Computed values

## monoclinic Ga<sub>2</sub>O<sub>3</sub>, complex of substitutional zinc on the gallium site and substitutional carbon on the oxygen site
DFT-HSE06 results
binding energy (positive if they attract) (C_O(+4) + Zn_Ga(-1) → C_O–Zn_Ga(+3)): 2.27 eV
binding energy (positive if they attract) (C_O(+1) + Zn_Ga(-1) → C_O–Zn_Ga(0)): 0.77 eV
binding energy (positive if they attract) (C_O(0) + Zn_Ga(-1) → C_O–Zn_Ga(-1)): -0.38 eV
binding energy (positive if they attract) (C_O(-1) + Zn_Ga(-1) → C_O–Zn_Ga(-2)): -0.81 eV

## GaN, complex of substitutional beryllium on the gallium site and substitutional aluminum on the gallium site
DFT-HSE06 results
binding energy (positive if they attract) (Al_Ga(0) + Be_Ga(0) → Al_Ga–Be_Ga(0)): 0.00 eV
binding energy (positive if they attract) (Al_Ga(0) + Be_Ga(-1) → Al_Ga–Be_Ga(-1)): -0.02 eV

## HfSiO4 in I41/amd, La on Hf's site next to a vacancy of O
PBE0 results
binding energy (positive if they attract) (La_Hf(0) + v_O(+2) → La_Hf–v_O(+2)): 0.98 eV
binding energy (positive if they attract) (La_Hf(-1) + v_O(+2) → La_Hf–v_O(+1)): 1.36 eV
binding energy (positive if they attract) (La_Hf(-1) + v_O(0) → La_Hf–v_O(-1)): 0.65 eV
binding energy (positive if they attract) (La_Hf(-1) + v_O(-1) → La_Hf–v_O(-2)): 0.44 eV
binding energy (positive if they attract) (La_Hf(-1) + v_O(-2) → La_Hf–v_O(-3)): -0.50 eV

## ZrHfO<sub>4</sub> in Pc, no. 7, complex of substitutional aluminum on the zirconium site and substitutional aluminum on the zirconium site, atomically ordered alloy
DFT-HSE06 results
remark: the host may rearrange around Al_Zr–Al_Zr(0)
binding energy (positive if they attract) (between neutral defects): 1.40 eV

## 2H-MoS<sub>2</sub>, complex of substitutional rhenium on the molybdenum site and substitutional oxygen on the sulfur site
DFT-HSE06 results
remark: the donor level of Re_Mo is probably too deep
binding energy (positive if they attract) (Fermi level at the valence band's top): -0.19 eV
binding energy (positive if they attract) (Fermi level at mid-gap): -0.19 eV
binding energy (positive if they attract) (Fermi level at the conduction band's bottom): -0.09 eV
binding energy (positive if they attract) (between neutral defects): -0.09 eV

## rutile SnO2 in P42/mnm, Ta on Sn's site next to a vacancy of Sn
PBE0 results
remark: Ta_Sn–v_Sn(+1) can rearrange into a lower defect; the host may rearrange around Ta_Sn–v_Sn(+1); Ta_Sn–v_Sn can rearrange into a lower defect; v_Sn(0) can rearrange into a lower defect; the host may rearrange around v_Sn(0); v_Sn can rearrange into a lower defect
binding energy (positive if they attract) (Ta_Sn(+1) + v_Sn(0) → Ta_Sn–v_Sn(+1)): 1.50 eV

## BN in F-43m, no. 216, nitrogen–boron divacancy
DFT-r2SCAN results
remark: v_B(-3) may not be converged; v_N can rearrange into a lower defect
binding energy (positive if they attract) (v_B(-3) + v_N(+1) → v_B–v_N(-2)): 3.95 eV

## AlN, complex of a vacant aluminum site and substitutional beryllium on the aluminum site
PBE0 results
remark: Be_Al–v_Al(-4) may not be converged; Be_Al–v_Al can rearrange into a lower defect; v_Al can rearrange into a lower defect
binding energy (positive if they attract) (Be_Al(-1) + v_Al(-3) → Be_Al–v_Al(-4)): -1.45 eV

## hexagonal La<sub>2</sub>O<sub>3</sub> in P-3m1, no. 164, complex of hydrogen at an interstitial site and a vacant lanthanum site
DFT-HSE06 results
binding energy (positive if they attract) (Fermi level at mid-gap): 1.38 eV
binding energy (positive if they attract) (Fermi level at the conduction band's bottom): -0.17 eV

## 3C-SiC in F-43m, no. 216, complex of hydrogen at an interstitial site and a vacant carbon site
DFT-HSE06 results
binding energy (positive if they attract) (v_C(+2) + H_i(-1) → v_C–H_i(+1)): 2.47 eV
binding energy (positive if they attract) (v_C(+1) + H_i(-1) → v_C–H_i(0)): 2.17 eV

## tetragonal SnO, complex of hydrogen at an interstitial site and substitutional sodium on the tin site
DFT-HSE06 results
binding energy (positive if they attract) (Fermi level at the valence band's top): 0.57 eV
binding energy (positive if they attract) (Fermi level at mid-gap): 0.57 eV
binding energy (positive if they attract) (Fermi level at the conduction band's bottom): 0.57 eV
binding energy (positive if they attract) (between neutral defects): 1.19 eV

## monoclinic ZrO<sub>2</sub> in P2<sub>1</sub>/c, no. 14, zirconium–oxygen divacancy
DFT-HSE06 results
remark: the host may rearrange around v_O–v_Zr(0); the host may rearrange around v_Zr(0); v_Zr can rearrange into a lower defect
binding energy (positive if they attract) (between neutral defects): 6.02 eV